MnSbO3 (space group Pnma)
functional: HSE06
HSE06 band gap reduction on ferromagnetic spin alignment: 0.21 eV
HSE06 electronic gap with all magnetic moments aligned parallel: 2.34 eV